First-principles data

[G0W0@r2SCAN] triclinic Na2NiFeO4 [P-1, triclinic], start: r²SCAN: band gap by G0W0 from r2SCAN = 1.04 eV, least direct gap within one spin by G0W0 from r2SCAN = 1.30 eV, splitting of the conduction edge between the spins by G0W0 from r2SCAN = 0.00 eV, splitting of the valence edge between the spins by G0W0 from r2SCAN = 0.00 eV
[G0W0@r2SCAN] rhombohedral Mn2CrSbO6 [R3, rhombohedral], start: r²SCAN: band gap by G0W0 from r2SCAN = 3.06 eV, least direct gap within one spin by G0W0 from r2SCAN = 3.29 eV, splitting of the conduction edge between the spins by G0W0 from r2SCAN = 0.00 eV, splitting of the valence edge between the spins by G0W0 from r2SCAN = 0.00 eV
[G0W0@r2SCAN] tetragonal MnO2 [I4/m, tetragonal], start: r²SCAN: band gap by G0W0 from r2SCAN = 2.17 eV, least direct gap within one spin by G0W0 from r2SCAN = 2.30 eV, splitting of the conduction edge between the spins by G0W0 from r2SCAN = 0.00 eV, splitting of the valence edge between the spins by G0W0 from r2SCAN = 0.00 eV; vs experimental value: band gap = 1.3 eV (α)
[G0W0@r2SCAN] ScCrV2O6 [R3], start: r²SCAN: band gap by G0W0 from r2SCAN = 1.11 eV, least direct gap within one spin by G0W0 from r2SCAN = 1.11 eV, splitting of the conduction edge between the spins by G0W0 from r2SCAN = 0.00 eV, splitting of the valence edge between the spins by G0W0 from r2SCAN = 0.00 eV